crystal  space group  theory  result
InCuSrS3  P21/m  r2SCAN meta-GGA  electronic dielectric constant 6.42; ionic contribution to the dielectric constant 10.0; n 2.53; linear birefringence 0.339; reflectivity below the band gap 0.188; α_e 20.1 Å³ per formula unit
half-Heusler TiIrSb  F-43m  HSE06 hybrid DFT  electronic dielectric constant 14.7; n 3.84; linear birefringence 0.000; reflectivity below the band gap 0.344; α_e 11.3 Å³ per formula unit